Q: What does r2SCAN, with HSE06's ε∞ give for NbBa3O6 [P1]?
A: The max. k_t² is 3.5 %, the piezoelectric voltage coefficient g_33 along the direction of its maximum is 63.4 mV m/N, the maximum piezoelectric energy-harvesting FOM (e31,f)²/(ε_0ε_r) is 3.6 GPa and the max. thickness-shear k² is 5.2 %.